First-principles data

formula & symmetry & method & result \\
\hline
La10CoPdBi10 & P-4 & r²SCAN & heat of formation -1.16 eV per atom \\
CrRuIr2 & P4/mmm & r²SCAN & electronic density of states N(EF) with SO coupling 0.73 per eV per atom; atomization energy per atom with SOC 5.76 eV per atom \\